Compound & Symmetry & Functional & Remark & Result \\
\hline
MnFeSn & Pnma & DFT-PBEsol & - & maximum first-shell bond length around manganese 2.767 angstrom \\
Ca$_2$PtGa & P2$_1$/m & DFT-r2SCAN & - & μ_Pt 0.05 Bohr magnetons; μ_Ga 0.03 Bohr magnetons \\
ZnGeO3 & Amm2 & DFT-r2SCAN & - & total (electronic + ionic) dielectric constant 6.5 \\
Ag3In2GaO6 & C2/m & LAK & doubtful: it includes the strain energy of another functional's geometry & ΔE$_{mix}$ vs. R-3m AgInO$_2$ and R-3m AgGaO$_2$ 14.29 meV atom⁻¹ \\